Calculated properties

K4SrAs2 [R-3m]
functional: r²SCAN+rVV10
average volume per atom: 43.3 Å3/atom